Simulation summary

At the r2SCAN meta-GGA level, UNiS3 in #62 shows an E_above_hull of 29 meV atom⁻¹, an E_coh per atom of 5.06 eV per atom, a DOS at the Fermi level of 0.07 per eV per atom, a bare electronic specific heat coefficient γ of 0.75 mJ/(mol K²), a ρ_calc of 7.00 g cm⁻³ and a ΔHf (incl. SOC) of -1.264 eV per atom. According to r²SCAN+rVV10, SnZrSe3S in #31 has an E_above_hull of 96 meV atom⁻¹, an E_coh per atom of 4.41 eV per atom, a DOS at the Fermi level of 0.11 per eV per atom, a bare electronic specific heat coefficient γ of 1.50 mJ/(mol K²), a ρ_calc of 5.14 g cm⁻³ and a ΔHf (incl. SOC) of -0.965 eV per atom. At the r2SCAN meta-GGA level, Zr2ZnSi in Amm2 shows an E_above_hull of 41 meV atom⁻¹, an E_coh per atom of 5.06 eV per atom, a DOS at the Fermi level of 0.56 per eV per atom, a bare electronic specific heat coefficient γ of 5.28 mJ/(mol K²) and a ρ_calc of 6.23 g cm⁻³. According to r2SCAN meta-GGA, Ir6Ru5Cr in #65 has an E_above_hull of 56 meV atom⁻¹, an E_coh per atom of 6.54 eV per atom, a DOS at the Fermi level of 0.89 per eV per atom, a bare electronic specific heat coefficient γ of 25.1 mJ/(mol K²), a ρ_calc of 17.14 g cm⁻³ and a ΔHf (incl. SOC) of -0.070 eV per atom.